With HSE06, we obtain for ThCr2Si2-type LaCo2P2 (I4/mmm) (remark: other calculations of this phase find no net moment) a total spin moment of 1.80 μB per formula unit.
Calculations on cubic PbCr$_3$Sn$_4$O$_{12}$ (Im$\bar{3}$) with r²SCAN (remark: another spin order may be lower) yield a net moment of 4.0 μB per formula unit.
Calculations on trigonal BaGaSiH (P3m1) with r2SCAN+D3 yield a total magnetic moment of 0.00 μB per formula unit.
Calculations on orthorhombic NaAlI$_4$ (sodium aluminum iodide) (Pnma) with r2SCAN+rVV10 yield a magnetic moment of 0.00 μB per formula unit.
With PBEsol, we obtain for tetragonal Mn$_3$FePd$_2$ (P4/mmm) (remark: another spin order may be lower) a total spin moment per formula unit of 11.29 μB.
Calculations on Hf3AsN3 (C2/m) with r²SCAN yield a magnetic moment of 0.00 μB/formula unit.
With r²SCAN, we obtain for hexagonal Cs$_3$AuO (caesium auride oxide) (P6$_3$/mmc) a net moment of 0.00 μB per formula unit.
Calculations on tetragonal GdTl (P4/mmm) with r²SCAN yield a total magnetic moment per formula unit of 0.00 μB.
With r²SCAN, we obtain for orthorhombic TaNiB (Cmcm) a magnetic moment of 0.00 μB/formula unit.
With r²SCAN, we obtain for orthorhombic MgTi$_3$N$_4$ (Cmmm) a total magnetic moment per formula unit of 0.00 μB.
With r2SCAN+rVV10, we obtain for trigonal Ba$_6$N$_3$Br$_2$Cl (P$\bar{3}$m1) a total magnetic moment of 0.00 μB/formula unit.
Calculations on monoclinic KFeAlH$_6$ (C2/m) with r2SCAN+rVV10 yield a total spin moment of 0.00 μB per formula unit.
Calculations on WVS2Se2 (P-6m2) with PBEsol yield a total magnetic moment per formula unit of 0.67 μB.
With r²SCAN, we obtain for YbZnSi (P63/mmc) a total magnetic moment per formula unit of 0.00 μB.
With rev-vdW-DF2, we obtain for hexagonal NbMoTe$_4$ (P$\bar{6}$m2) a magnetic moment per formula unit of 0.00 μB.
Calculations on Cs3CaEu4Mo8O32 (P1) with r²SCAN (remark: the magnetic order is undecided) yield a total spin moment per formula unit of 25.00 μB.
With r²SCAN, we obtain for BaSrNi2O4 (I4/mmm) (remark: the magnetic order is undecided) a net moment per formula unit of 1.71 μB.
Calculations on rhombohedral holmium oxide fluoride with DD-RSH-CAM (remark: other calculations of this phase find no net moment) yield a magnetic moment of 4.00 μB per formula unit.
Calculations on orthorhombic CaIrZn (Cmcm) with r²SCAN yield a magnetic moment of 0.00 μB/formula unit.
Calculations on cubic IrInSb (F$\bar{4}$3m) with r²SCAN yield a magnetic moment per formula unit of 0.00 μB.
With PBEsol, we obtain for monoclinic HfMoTi$_2$O$_8$ (C2/m) (remark: another spin order may be lower) a magnetic moment of 1.97 μB/formula unit.
With r2SCAN+D4, we obtain for Ge2SbTe2 (R-3m) a magnetic moment of 0.00 μB per formula unit.
With r²SCAN, we obtain for MgIn2SiP4 (Pmn21) a net moment of 0.00 μB/formula unit.
Calculations on monoclinic EuHfF$_7$ (P2$_1$) with r²SCAN (remark: the magnetic order is undecided) yield a net moment per formula unit of 6.00 μB.
Calculations on Mg2GeO4 (Pnma) with r2SCAN+rVV10 yield a magnetic moment of 0.00 μB per formula unit.
Calculations on hexagonal KYNi$_2$P$_2$ (P6$_3$/mmc) with r²SCAN yield a magnetic moment per formula unit of 0.00 μB.
Calculations on monoclinic Pd$_{10}$CdNi (C2/m) with HSE06 (remark: another spin order may be lower) yield a total spin moment per formula unit of 3.89 μB.
With SCAN, we obtain for Sr2RuSnO6 (C2/m) (remark: another spin order may be lower) a total magnetic moment per formula unit of 2.0 μB.
Calculations on hexagonal CaCu$_5$ (P6/mmm) with r²SCAN yield a total spin moment per formula unit of 0.00 μB.
Calculations on chalcopyrite copper gallium disulfide (I$\bar{4}$2d) with r2SCAN+rVV10 yield a total spin moment per formula unit of 0.00 μB.
With HSEsol, we obtain for Cu16Zn8Sn8PTe7Se23Br (Cm) a total spin moment of 0.00 μB per formula unit.
With r²SCAN, we obtain for cubic Ti$_4$P$_3$ (I$\bar{4}$3d) a magnetic moment of 0.00 μB/formula unit.